Calculated properties

tetragonal NaNi₄Zn₈ (I4/mmm, No. 139)
functional: r²SCAN
total spin moment per formula unit: 0.00 μB

monoclinic Sc₆S₅ (C2/m, No. 12)
functional: r²SCAN
total spin moment per formula unit: 0.00 μB